DFT results

Q: What does GGA-PBE give for Ti3O4 in P21/m?
A: The volume of the unit cell is 131.7 Å³ and the number of atoms in the cell is 14.

Q: What does GGA-PBEsol give for RuTaK₂O₆ in Fm3̄m, cubic (remark: doubtful)?
A: The unit cell volume is 481.7 Å³ and the number of atoms in the cell is 40.